BaSr$_{2}$Zr$_{3}$O$_{9}$ (P4/mmm) / r2SCAN / cell volume V: 217.0 Å³ / number of atoms in the cell: 15 / volume per atom: 14.47 Å³
m-lithium zirconium oxide / PBE / cell volume V (Z = 4): 248.7 Å³ / volume per atom: 10.36 Å³